Calculated properties

Task: estimate the DFT (PBEsol) result for YInGa₂N₄ (space group Pmmm, No. 47).
Answer: unit cell volume (Z = 1) 94.15 Å³

Q: What does rVV10 give for Ir₂S₃ (space group Pbcn, No. 60)?
A: The unit cell volume (20 atoms) is 331.2 Å³.

Task: estimate the CHGNet 0.3.0 (machine-learned potential) result for hexagonal LiI.
Answer: unit cell volume (Z = 2) 135.3 Å³

Q: What does DFT (PBEsol) give for Ba₃OSe₂ (space group P3̄m1, No. 164)?
A: The unit cell volume is 177.1 Å³ and the number of atoms in the cell is 6.